{"compound": "RhSnF7", "space_group": "Imma", "method": "DFT (r2SCAN)", "total magnetic moment [μB per formula unit]": 0.00}
{"compound": "monoclinic Co₃Se₄", "method": "r2SCAN+rVV10", "total magnetic moment [μB per formula unit]": 0.00}
{"compound": "copper manganese indium selenide (CuMnInSe₃)", "space_group": "C222₁", "method": "r2SCAN+rVV10", "total magnetic moment [μB per formula unit]": 0.00}
{"compound": "intermetallic Ni₆AuHg", "space_group": "P6̄m2", "method": "DFT (PBEsol)", "remark": "another spin order may be lower", "total magnetic moment [μB per formula unit]": 2.37}
{"compound": "intermetallic BaY₃Pt₄", "space_group": "Pmn2₁", "method": "DFT (r2SCAN)", "total magnetic moment [μB per formula unit]": 0.00}
{"compound": "intermetallic FeCo₄Ni₄", "space_group": "I4/mmm", "method": "PBEsol+SOC", "total magnetic moment [μB per formula unit]": 11.61}
{"compound": "Lu₃O₃(BO₃)", "space_group": "P1̄", "method": "DFT (PBE)", "total magnetic moment [μB per formula unit]": 0.00}
{"compound": "intermetallic FeCo₂In₄", "space_group": "I4/mmm", "method": "PBEsol+SOC", "remark": "doubtful", "total magnetic moment [μB per formula unit]": 0.14}
{"compound": "LiGe₂N₃", "space_group": "Cmc2₁", "method": "DFT (r2SCAN)", "total magnetic moment [μB per formula unit]": 0.00}
{"compound": "intermetallic Fe₂IrAl", "space_group": "F4̄3m", "method": "DFT (r2SCAN)", "total magnetic moment [μB per formula unit]": 5.53}
{"compound": "Li₃Cu(CO₃)(PO₄)", "space_group": "P2₁/m", "method": "r2SCAN+U", "total magnetic moment [μB per formula unit]": 0.00}
{"compound": "AgCdInPo3", "space_group": "Cm", "method": "DFT (r2SCAN)", "total magnetic moment [μB per formula unit]": 0.00}
{"compound": "intermetallic Nb₂VIr₅", "space_group": "Amm2", "method": "DFT (PBEsol)", "remark": "another spin order may be lower", "total magnetic moment [μB per formula unit]": 0.62}
{"compound": "titanium oxide (Ti₈O₁₃)", "space_group": "R3̄", "method": "r2SCAN+rVV10", "total magnetic moment [μB per formula unit]": 0.00}
{"compound": "CaMg14CrO16", "space_group": "Pmmm", "method": "r2SCAN+U", "total magnetic moment [μB per formula unit]": 4.00}
{"compound": "intermetallic Li₉Ir₈Al₁₉", "space_group": "P3̄1m", "method": "DFT (r2SCAN)", "total magnetic moment [μB per formula unit]": 0.00}